DyNbO4 in I41/a, Mg on Dy's site, in the growth that favours it most
functional: r2SCAN with HSE06 band edges
formation energy at the VBM for charge state +2: 0.31 eV
formation energy at the VBM for charge state +1: 1.18 eV
formation energy at the VBM for charge state -1: 3.36 eV